- Be2Ge2As3P [C2], (11-1) surface, ending in BeAs over GeAs, from the bulk band edges: HSE06 valence band maximum below the vacuum level 5.4 eV
- beta-B2O3 [Cmc21], (100) surface plane, top layer O, then B, from the bulk band edges: HSE06 valence band maximum below the vacuum level 10.3 eV
- InSnI3 [C2/m], (110) surface plane, 8.6 Å thick: HSE06 valence band maximum below the vacuum level 6.0 eV
- Y2Mo3O12 [C2/c], (010) surface: r2SCAN valence band maximum below the vacuum level 8.1 eV
- PbIn2S4 [Pnma], (100) surface plane, top layer Pb, then S, from the bulk band edges: HSE06 valence band maximum below the vacuum level 5.7 eV
- InGa4PSb4 [R3m], (11-20) surface plane, 8.6 Å thick: v2-sregTM valence band maximum below the vacuum level 4.8 eV
- PuOF [P4/nmm], (001) surface, ending in F over Pu, from the bulk band edges: r2SCAN valence band maximum below the vacuum level 4.1 eV
- Ba2GeS4 [Pnma], (101) surface, ending in 2 S over Ba, S and Ge, from the bulk band edges: HSE06 valence band maximum below the vacuum level 5.5 eV
- BaBi2F8 [C2/m], (110) surface plane, top layer F, then BiF, from the bulk band edges: r2SCAN valence band maximum below the vacuum level 7.0 eV
- Mn4OF6 [P42/nmc], (100) surface plane, top layer 2 F, then 2 Mn, from the bulk band edges: HSE06 valence band maximum below the vacuum level 6.1 eV
- SrSc2S4 [Pnma], (101) surface plane, top layer S, then ScS, from the bulk band edges: HSE06 valence band maximum below the vacuum level 6.4 eV
- CaZnPH [P63mc], (11-20) surface plane, 6.0 Å thick: r2SCAN valence band maximum below the vacuum level 4.4 eV
- Sc2Se3 [C2/c], (131) surface plane, top layer Sc2Se3, then Sc2Se3, from the bulk band edges: r2SCAN valence band maximum below the vacuum level 5.4 eV
- NaErCl4 [P2/c], (110) surface plane, top layer Cl, then Cl, from the bulk band edges: r2SCAN+rVV10 (remark: 4f levels left out) valence band maximum below the vacuum level 8.6 eV
- PtTeBr2 [P-1], (001) surface plane: r2SCAN+rVV10 valence band maximum below the vacuum level 6.7 eV
- CaGe(PO4)2 [C2/c], (20-1) surface plane, top layer a half-occupied layer of CaO2, then 2 O, P, GeO2, P, 2 O, CaO2 and 2 O, from the bulk band edges: HSE06 valence band maximum below the vacuum level 9.2 eV
- orthorhombic Ru2Si3, (100) surface plane, top layer a half-occupied layer of Si, then Si and 2 Ru, from the bulk band edges: r2SCAN valence band maximum below the vacuum level 4.9 eV
- CaLaFe2O6 [Pmn21], (010) surface, ending in 2 O over Ca, from the bulk band edges: r2SCAN valence band maximum below the vacuum level 5.4 eV
- Cs3SI [P4/nmm], (101) surface: r2SCAN valence band maximum below the vacuum level 3.2 eV
- Dion–Jacobson RbNdTa2O7 [P4/mmm], (100) surface plane, top layer RbNdO2, then Ta2O5, from the bulk band edges: HSE06 (remark: 4f levels left out) valence band maximum below the vacuum level 5.4 eV
- downeyite (SeO2), (201) surface plane: r2SCAN valence band maximum below the vacuum level 7.8 eV
- LaY3O6 [Ia-3], (111) surface, ending in 3 O over 6 O, from the bulk band edges: r2SCAN valence band maximum below the vacuum level 5.7 eV
- CaFe3O5 [Cmcm], (130) surface plane, top layer CaO, then 2 O, from the bulk band edges: HSE06 valence band maximum below the vacuum level 4.1 eV
- In2Ga3AsSb4 [Imm2], (100) surface, 8.7 Å film: HSE06 valence band maximum below the vacuum level 4.9 eV